First-principles data

Na2CdS2 (space group P2/m) | r2SCAN+rVV10 | unit cell volume: 221.0 Å³ | number of atoms in the cell: 10
S₂SnZn (space group P4mm) | rev-vdW-DF2 | unit cell volume: 89.75 Å³ | number of atoms in the cell: 4